Computed values

SevenNet-0 (machine-learned potential) gives monoclinic Ga6PN3Sb2 [Cm] (remark: doubtful: the cell and its end members may not have kept one structure) a mixing enthalpy with respect to Cm Ga3P2Sb and Cm Ga3N2Sb of 80.39 meV per atom.